Within r2SCAN, HO5STm in P21/c, #14 is found to have an oxygen 2p occupation number per atom of 4.9 and an occupied O 2p band centre relative to the VBM of -2.78 eV.

Ca2FeGe4Ir3 in P-4m2, #115 was studied in r2SCAN, where its iron 3d occupation number per atom equals 6.7, its Fe 3d-band center vs. EF (occupied states) equals -2.75 eV, its iridium 5d occupation number per atom equals 8.2, its Ir 5d-band center vs. EF (occupied states) equals -3.08 eV, its germanium 4s occupation number per atom equals 1.5 and its Ge 4s-band center vs. EF (occupied states) equals -9.41 eV.

Bi2In6Pt in P-62m, #189 was studied in r2SCAN+rVV10, where its platinum 5d occupation number per atom equals 9.0, its Pt 5d-band center vs. EF (occupied states) equals -3.67 eV, its indium 5s occupation number per atom equals 1.3, its In 5s-band center vs. EF (occupied states) equals -4.80 eV, its indium 5p occupation number per atom equals 1.7 and its bismuth 6s occupation number per atom equals 1.7.

Within r2SCAN, KO8ScW2 in C2/c, #15 is found to have a potassium 3p occupation number per atom of 6.0, an occupied K 3p band centre relative to the VBM of -10.79 eV, a scandium 3d occupation number per atom of 1.1, an occupied Sc 3d band centre relative to the VBM of -2.67 eV, a tungsten 5d occupation number per atom of 3.1 and an occupied W 5d band centre relative to the VBM of -3.95 eV.

Ti7NbN8 in Fm-3m was studied in r2SCAN, where its titanium 3d occupation number per atom equals 2.5, its Ti 3d-band center vs. EF (occupied states) equals -4.07 eV, its niobium 4d occupation number per atom equals 3.4, its Nb 4d-band center vs. EF (occupied states) equals -4.59 eV, its nitrogen 2p occupation number per atom equals 4.2 and its N 2p-band center vs. EF (occupied states) equals -5.67 eV.

Within r2SCAN, Co4LaSn6 in I-42m, #121 is found to have a lanthanum 5d occupation number per atom of 2.4, a La 5d-band center vs. EF (occupied states) of -3.10 eV, a lanthanum 4f occupation number per atom of 0.2, a La 4f-band center vs. EF (occupied states) of -1.79 eV, a cobalt 3d occupation number per atom of 8.1 and a Co 3d-band center vs. EF (occupied states) of -1.83 eV.

Within r2SCAN+U, cubic perovskite AgF3Ni is found to have a silver 4d occupation number per atom of 10, an occupied Ag 4d band centre relative to the VBM of -0.51 eV, a nickel 3d occupation number per atom of 8.1, an occupied Ni 3d band centre relative to the VBM of -1.63 eV, a fluorine 2p occupation number per atom of 5.7 and an occupied F 2p band centre relative to the VBM of -3.29 eV.

Within r2SCAN+U, helvine (Be3Mn4O12SSi3) is found to have a sulfur 3p occupation number per atom of 5.2 and an occupied S 3p band centre relative to the VBM of -1.81 eV.